DFT results

2-MnP<sub>4</sub> (space group P-1), p-type transport
functional: r2SCAN with spin–orbit coupling
remark: The undoped crystal's own electrons and holes change the coefficient by 10 μV/K or more up to 10¹⁸ per cm³ at 600 K and up to 10²⁰ at 900 K, and the second set's often at heavier doping and lower temperature too. Those values, of which some even have their sign reversed, hang on the gap, and on giving electrons and holes the same relaxation time. r2SCAN usually makes a gap too narrow. HSE06 gives these bands a gap of 1.52 eV
highest power factor over relaxation time (300 K): 17 ×10¹⁰ W/(m K² s)
highest power factor over relaxation time (600 K): 44 ×10¹⁰ W/(m K² s)
highest power factor over relaxation time (900 K): 65 ×10¹⁰ W/(m K² s)

PbZrF<sub>6</sub> (space group Cmme), p-type transport
functional: r2SCAN with spin–orbit coupling
highest power factor over relaxation time (300 K): 13 ×10¹⁰ W/(m K² s)
highest power factor over relaxation time (600 K): 31 ×10¹⁰ W/(m K² s)
highest power factor over relaxation time (900 K): 41 ×10¹⁰ W/(m K² s)

Ge<sub>2</sub>As<sub>2</sub>Te<sub>5</sub> (space group P-3m1), free carriers (electrons)
functional: r2SCAN with spin–orbit coupling
remark: The undoped crystal's own electrons and holes change the coefficient by 10 μV/K or more up to 10¹⁸ per cm³ at 300 K, up to 10¹⁹ at 600 K and up to 10²⁰ at 900 K, and the second set's often at heavier doping and lower temperature too. Those values, of which some even have their sign reversed, hang on the gap, and on giving electrons and holes the same relaxation time. r2SCAN usually makes a gap too narrow. HSE06 gives these bands a gap of 0.37 eV
highest power factor over relaxation time (with a coefficient of at least 100 microvolt per K, 300 K): 13 ×10¹⁰ W/(m K² s)

AgAuAl<sub>2</sub>O<sub>4</sub> (space group P-6m2), p-type transport
functional: HSE06 with spin–orbit coupling
highest power factor over relaxation time (300 K): 29 ×10¹⁰ W/(m K² s)
highest power factor over relaxation time (600 K): 55 ×10¹⁰ W/(m K² s)
highest power factor over relaxation time (900 K): 76 ×10¹⁰ W/(m K² s)

LaVO<sub>4</sub> (space group P4/nbm), free carriers (electrons)
functional: HSE06 with spin–orbit coupling
highest power factor over relaxation time (with a coefficient of at least 100 microvolt per K, 300 K): 5.7 ×10¹⁰ W/(m K² s)

Ca<sub>3</sub>WO<sub>6</sub> (space group C2/m), p-type transport
functional: HSE06 with spin–orbit coupling
remark: The holes are so heavy that they may hop rather than move in bands, which the calculation assumes
highest power factor over relaxation time (300 K): 19 ×10¹⁰ W/(m K² s)
highest power factor over relaxation time (600 K): 23 ×10¹⁰ W/(m K² s)
highest power factor over relaxation time (900 K): 25 ×10¹⁰ W/(m K² s)

GaSiO3 (space group P-31m), holes
functional: r2SCAN with spin–orbit coupling
highest power factor over relaxation time (300 K): 7.3 ×10¹⁰ W/(m K² s)
highest power factor over relaxation time (600 K): 25 ×10¹⁰ W/(m K² s)
highest power factor over relaxation time (900 K): 46 ×10¹⁰ W/(m K² s)

ZnSnAsP (space group Cc), holes
functional: HSE06 with spin–orbit coupling
highest power factor over relaxation time (300 K): 9.2 ×10¹⁰ W/(m K² s)
highest power factor over relaxation time (600 K): 33 ×10¹⁰ W/(m K² s)
highest power factor over relaxation time (900 K): 64 ×10¹⁰ W/(m K² s)

WMoSe<sub>4</sub> (space group P-6m2), free carriers (electrons)
functional: HSE06 with spin–orbit coupling
highest power factor over relaxation time (300 K): 18 ×10¹⁰ W/(m K² s)
highest power factor over relaxation time (600 K): 46 ×10¹⁰ W/(m K² s)
highest power factor over relaxation time (900 K): 65 ×10¹⁰ W/(m K² s)

MgInGaTe<sub>4</sub> (space group I-4), free carriers (electrons)
functional: r2SCAN with spin–orbit coupling
highest power factor over relaxation time (300 K): 11 ×10¹⁰ W/(m K² s)
highest power factor over relaxation time (600 K): 37 ×10¹⁰ W/(m K² s)
highest power factor over relaxation time (900 K): 62 ×10¹⁰ W/(m K² s)

Zr<sub>2</sub>TiPd<sub>4</sub>Sb<sub>4</sub> (space group I-42m), p-type transport
functional: r2SCAN with spin–orbit coupling
remark: The undoped crystal's own electrons and holes change the coefficient by 10 μV/K or more up to 10¹⁸ per cm³ at 600 K and up to 10¹⁹ at 900 K, and the second set's often at heavier doping and lower temperature too. Those values hang on the gap, and on giving electrons and holes the same relaxation time. HSE06 gives these bands a gap of 0.79 eV
highest power factor over relaxation time (300 K): 10 ×10¹⁰ W/(m K² s)
highest power factor over relaxation time (600 K): 30 ×10¹⁰ W/(m K² s)
highest power factor over relaxation time (900 K): 49 ×10¹⁰ W/(m K² s)

MgHg2Se2S (space group Cmc21), electrons
functional: r2SCAN with spin–orbit coupling
remark: The undoped crystal's own electrons and holes change the coefficient by 10 μV/K or more up to 10¹⁸ per cm³ at 900 K, and the second set's often at heavier doping and lower temperature too. Those values hang on the gap, and on giving electrons and holes the same relaxation time. r2SCAN usually makes a gap too narrow. HSE06 gives these bands a gap of 1.21 eV
highest power factor over relaxation time (300 K): 1.3 ×10¹⁰ W/(m K² s)
highest power factor over relaxation time (600 K): 3.5 ×10¹⁰ W/(m K² s)
highest power factor over relaxation time (900 K): 6.3 ×10¹⁰ W/(m K² s)